Calculated properties

Task: estimate the PBEsol result for rutile MgF2 (space group P42/mnm).
Answer: volume of the conventional unit cell (6 atoms) 65.37 Å³

Q: What does rev-vdW-DF2 give for C4HfMo2Nb (space group Pmm2)?
A: The unit cell volume (8 atoms) is 88.70 Å³ and the volume per atom is 11.09 Å³.

Q: What does PBEsol give for ScRhCoIn (space group F-43m)?
A: The volume of the unit cell (Z = 4) is 244.0 Å³.

Q: What does PBEsol give for CsBr (space group P63/mmc)?
A: The unit-cell volume is 184.1 Å³, the number of atoms in the cell is 4 and the volume per atom is 46.02 Å³.

Q: What does MACE-MPA-0 (machine-learned potential) give for MnP-type PtGe (space group Pnma)?
A: The cell volume is 134.2 Å³, the number of formula units Z is 4 and the volume per atom is 16.78 Å³.

Q: What does r²SCAN give for CsCuSe3Th (space group Cmcm)?
A: The unit cell volume (24 atoms) is 745.9 Å³ and the volume per atom is 31.08 Å³.

Q: What does optPBE-vdW give for HfNbPdTi (space group Cmm2)?
A: The unit-cell volume is 143.3 Å³ and the number of formula units Z is 2.

Q: What does LDA give for BaCu2GeS4 (space group I222)?
A: The volume of the unit cell (16 atoms) is 338.3 Å³ and the volume per atom is 21.14 Å³.

Task: estimate the PET-OMAD-S (machine-learned potential) result for Si3Ge3N8 (space group R-3m).
Answer: unit cell volume (hexagonal axes) 380.9 Å³ and number of formula units Z 3

Q: What does r²SCAN give for Al2Co3W3 (space group R32)?
A: The unit cell volume (hexagonal axes, 24 atoms) is 320.4 Å³.

Task: estimate the r²SCAN result for Ba3Ir4Zn4 (space group I-43m).
Answer: cell volume V 493.5 Å³, number of atoms in the cell 22 and volume per atom 22.43 Å³

Task: estimate the r²SCAN result for CHf3N3Ru (space group Pm-3m).
Answer: cell volume 91.73 Å³ and number of atoms in the cell 8

Q: What does vdW-DF-cx give for tetragonal BaTiO3 (space group P4mm)?
A: The unit cell volume (5 atoms) is 64.16 Å³ and the volume per atom is 12.83 Å³.

Task: estimate the r²SCAN result for wurtzite gallium mononitride (space group P63mc).
Answer: volume of the conventional unit cell (4 atoms) 45.48 Å³ and volume per atom 11.37 Å³

Q: What does r²SCAN give for RaSeSrTe (space group R3m)?
A: The volume of the unit cell (hexagonal axes) is 466.0 Å³ and the number of atoms in the cell is 12.

Task: estimate the PET-OMat-S (machine-learned potential) result for ordered Zr2Ni2Al0.5Ga0.5Sb (space group I-4).
Answer: unit-cell volume 439.3 Å³ and number of atoms in the cell 24